Calculated properties

formula  symmetry  functional  result
rubidium gallium hafnium selenide (RbGaHfSe3)  No. 11  r2SCAN+rVV10  effective hole mass 2° away from the [101] direction 0.63 m₀; m_h* along b 1.1 m₀; effective hole mass 18° away from the [10−1] direction 16 m₀
4H-PbI2  P63mc  r2SCAN+rVV10  m_h* (ab plane) 1.3 m₀; hole effective mass along c 0.80 m₀
SrGa3Al9O19  P63/mmc  r²SCAN  m_h* (ab plane) 2.1 m₀
K3Nd2SbTe6  No. 12  r2SCAN+rVV10  m_h at 4° to [100] 1.0 m₀; m_h* along b 1.1 m₀; m_h at 4° to the (001) plane normal 9.8 m₀
cesium hafnium molybdenum oxide (Cs8HfMo6O24)  No. 12  r²SCAN  hole effective mass at 5 degrees from the crystallographic c direction 35 m₀
C11H14N2O5  P21  r2SCAN+rVV10  hole mass along the a-axis 32 m₀; m_h* along b 48 m₀
C8H12FeKN8  No. 15  r2SCAN+rVV10  hole mass along the a-axis 7.8 m₀; m_h* along b 24 m₀
RbP2IO8  No. 12  r²SCAN  m_h* along b 1.4 m₀; hole mass along the a-axis 3.1 m₀
cesium potassium technetium bromide (CsK2TcBr8)  No. 10  r2SCAN+rVV10  hole mass along the a-axis 0.021 m₀; m_h* along b 25 m₀; m_h* (⊥ ab plane) 46 m₀
AgNiP4O12  No. 15  r2SCAN+U  m_h at 11° to the (001) plane normal 7.9 m₀; m_h at 11° to [100] 9.8 m₀; m_h* along b 12 m₀
Co10Ge3O16  R-3m  r2SCAN+U  m_h* (ab plane) 6.2 m₀; hole effective mass along c 18 m₀
yttrium beryllium fluoride (YBeF5)  No. 15  r²SCAN  m_h* (12° from a*) 8.3 m₀; m_h* along b 14 m₀; hole effective mass at 12 degrees from the crystallographic c direction 17 m₀
BaHfS3  Pnma  r²SCAN  m_h* along b 1.5 m₀; hole effective mass along c 1.7 m₀; hole mass along the a-axis 1.8 m₀
orthorhombic Sr2Si  No. 62  r²SCAN  m_h* along b 0.34 m₀; hole mass along the a-axis 0.77 m₀; hole effective mass along c 2.4 m₀
C4H8N2O2  No. 61  r2SCAN+rVV10  hole effective mass along c 1.8 m₀; hole mass along the a-axis 2.3 m₀; m_h* along b 4.1 m₀
potassium cerium scandium selenide (K3CeSc3Se8)  No. 166  r2SCAN+rVV10  m_h* (ab plane) 0.69 m₀; hole effective mass along c 15 m₀